Computed values

Q: What does r2SCAN+U+rVV10 give for tetragonal MnCuCs2Cl6 in P4/nmm?
A: The electron eff. mass (ab plane) is 0.61 m_0.

Task: estimate the r2SCAN result for K2LiIrH6 in P-3m1.
Answer: electron eff. mass (ab plane) 0.89 m_0 and electron effective mass along c 0.78 m_0

Q: What does r2SCAN+rVV10 give for RbNdSeS in R3m?
A: The electron eff. mass (ab plane) is 0.49 m_0 and the electron effective mass along c is 0.71 m_0.

Q: What does r2SCAN give for BiGaHfO5 in C2/c?
A: The effective mass of electrons at an angle of 4° to [101] is 0.57 m_0, the me* along [10−1] is 1.9 m_0 and the me*[010] is 2.0 m_0.

Task: estimate the r2SCAN+rVV10 result for rhombohedral Pb2SrBr6 in R-3m.
Answer: electron eff. mass (ab plane) 0.36 m_0 and electron effective mass along c 10 m_0

Task: estimate the r2SCAN+U result for monoclinic FeNa3O3 in Cc.
Answer: electron effective mass me* at 25° from the (001) normal 0.55 m_0, me*[010] 0.59 m_0 and effective mass of electrons at an angle of 7° to [10−1] 0.60 m_0

Q: What does r2SCAN+rVV10 give for trigonal Bi3SCl7 in P3m1?
A: The electron eff. mass (ab plane) is 0.40 m_0 and the electron effective mass along c is 7.8 m_0.

Q: What does r2SCAN+rVV10 give for KBiCl4 in C2/c?
A: The electron effective mass in a direction tilted 3 degrees from the a axis is 5.9 m_0, the electron effective mass me* at 3° from the (001) normal is 9.9 m_0 and the me*[010] is 21 m_0.

Q: What does r2SCAN+rVV10 give for orthorhombic La2NTe in Cccm?
A: The me* along a is 0.47 m_0, the electron effective mass along c is 0.82 m_0 and the me*[010] is 1.5 m_0.

Q: What does r2SCAN+rVV10 give for Pu2OBr3 in C2/m?
A: The me*[010] is 14 m_0 and the electron effective mass in a direction tilted 5 degrees from the a axis is 46 m_0.

Task: estimate the r2SCAN+rVV10 result for monoclinic Ag2Sr3Br8 in C2/m.
Answer: me*[010] 0.36 m_0, electron effective mass in a direction tilted 18 degrees from the a axis 0.55 m_0 and electron effective mass me* at 18° from the (001) normal 0.61 m_0

Task: estimate the r2SCAN+rVV10 result for 2H-WS2.
Answer: electron eff. mass (ab plane) 0.63 m_0 and electron effective mass along c 0.58 m_0

Q: What does r2SCAN+rVV10 give for monoclinic InN2H5F2 in P2_1/c?
A: The effective electron mass at 9° to the c direction is 0.47 m_0 and the effective electron mass m*e (⊥ to that direction) is 0.44 m_0.

Task: estimate the r2SCAN result for rhombohedral Ca3CdC4O12 in R32.
Answer: electron eff. mass (ab plane) 0.71 m_0 and electron effective mass along c 1.6 m_0

Task: estimate the r2SCAN+rVV10 result for Na2PaPo3 in C2/m.
Answer: electron effective mass m* parallel to the reciprocal axis a* 12 m_0, electron effective mass along c 15 m_0 and me*[010] 18 m_0

Task: estimate the r2SCAN+rVV10 result for Cs3Ca2Br3Cl4 in Immm.
Answer: me*[010] 0.43 m_0, me* along a 0.43 m_0 and electron effective mass along c 0.53 m_0

Q: What does r2SCAN give for tetragonal HfLiON in P4/mmm?
A: The electron eff. mass (ab plane) is 0.066 m_0 and the electron effective mass along c is 5.3 m_0.

Task: estimate the r2SCAN result for rhombohedral TcSrLi3N3 in R-3.
Answer: electron eff. mass (ab plane) 1.5 m_0 and electron effective mass along c 3.6 m_0

Task: estimate the r2SCAN+U result for trigonal BaNiP2O8 in P-3.
Answer: electron eff. mass (ab plane) 13 m_0 and electron effective mass along c 20 m_0

Q: What does r2SCAN give for monoclinic WBaO2F4 in P2/c?
A: The electron effective mass along c is 20 m_0, the electron effective mass m* parallel to the reciprocal axis a* is 28 m_0 and the me*[010] is 43 m_0.

Q: What does r2SCAN+rVV10 give for Tl2AsOF5 in I4mm?
A: The electron eff. mass (ab plane) is 0.57 m_0 and the electron effective mass along c is 1.3 m_0.

Task: estimate the r2SCAN+rVV10 result for monoclinic Cs6HCl3F2 in C2/m.
Answer: me* along a 0.65 m_0, me*[010] 0.65 m_0 and effective electron mass along c* 0.85 m_0

Q: What does r2SCAN+U give for trigonal NbUBaO6 in P-31c?
A: The electron eff. mass (ab plane) is 5.3 m_0.

Q: What does r2SCAN+rVV10 give for monoclinic TlGeBr2Cl in Cm?
A: The me* along a is 0.16 m_0, the me*[010] is 0.27 m_0 and the effective electron mass along c* is 1.3 m_0.